AcH2 (actinium dihydride) (#225)
functional: DFT-PBEsol
ratio of the largest to the smallest principal resistivity: 1.00
electrical resistivity due to phonon scattering at 300 K along the least resistive direction: 15.35 μΩ cm
line resistivity at 8 nm linewidth and 300 K (square cross-section): 33.7 μΩ cm
electron mean free time in the Drude model at 300 K: 19.4 fs
plasma frequency (PBEsol): 4.05 eV
phonon contribution to the electrical resistivity at 77 K (Ziman formula): 2.99 μΩ cm